First-principles data

Calculations on CaICl2 (P2/m) with r2SCAN+rVV10 yield a unit cell volume (8 atoms) of 272.1 Å³.
With r2SCAN+U, we obtain for Y2AgNiO5 (Pbcm) a unit cell volume of 521.6 Å³ and a number of atoms in the cell of 36.
Calculations on Ag2CoBi (Fm-3m) with LDA yield a unit cell volume of 279.4 Å³ and a number of atoms in the cell of 16.
With r²SCAN, we obtain for MgCd2Y4Ag (I4mm) a volume of the conventional unit cell (Z = 4) of 825.5 Å³.